GeSi₂As₃ (C2/m), C on the As site (C_As), site 4i at 0.33 0 0.33, in the growth that favours it most / r2SCAN+rVV10 with HSE06 band edges / formation energy at the VBM for charge state 0 2.37 eV / formation energy at the VBM for charge state -1 2.63 eV
ZrMo₂O₈ (C2/m), Zr on the Mo site (Zr_Mo), in the growth that favours it most / r2SCAN+rVV10 with HSE06 band edges / formation energy at the VBM for charge state +1 2.79 eV / formation energy at the VBM for charge state -1 6.36 eV
La₂Si₂O₇ (P1), Mg on the La site (Mg_La), site 1a at 0.06 0.53 0.48, in the growth that favours it most / r2SCAN with HSE06 band edges (remark: further charges may be stable) / formation energy at the VBM for charge state +1 2.45 eV / formation energy at the VBM for charge state 0 2.38 eV / formation energy at the VBM for charge state -1 3.56 eV
ordered Ga₀.₅Al₀.₅Sb (P4̄m2), Sb self-interstitial (Sbᵢ), in the growth that favours it most / r2SCAN+rVV10 with HSE06 band edges (remark: further charges may be stable) / formation energy at the VBM for charge state 0 3.12 eV / formation energy at the VBM for charge state -1 3.70 eV
orthorhombic AgGaS₂, Ga on the Ag site (Ga_Ag), in the growth that favours it most / r2SCAN with HSE06 band edges (remark: further charges may be stable) / formation energy at the VBM for charge state +2 -1.41 eV / formation energy at the VBM for charge state +1 0.06 eV / formation energy at the VBM for charge state 0 1.51 eV
Ca₄MgSi₂N₆ (Fddd), Nd on the Ca site (Nd_Ca), site 16g at 0.12 0.12 0.29, in the growth that favours it most / r2SCAN with HSE06 band edges (remark: further charges may be stable) / formation energy at the VBM for charge state +1 -1.71 eV / formation energy at the VBM for charge state -1 5.22 eV / formation energy at the VBM for charge state -2 8.91 eV / formation energy at the VBM for charge state -3 12.94 eV
Sb2S3 (C2/m), Mn on Sb's site, site 4i at 0.25 0 0.68, in the growth that favours it most / r2SCAN+rVV10 with HSE06 band edges / formation energy at the VBM for charge state -1 1.34 eV / formation energy at the VBM for charge state -2 2.85 eV
Y₄GeO₈ (Pnma), Cl on the O site (Cl_O), site 4c at 0.12 0.25 0.78, in the growth that favours it most / r2SCAN with HSE06 band edges / formation energy at the VBM for charge state +1 -0.32 eV / formation energy at the VBM for charge state -1 6.81 eV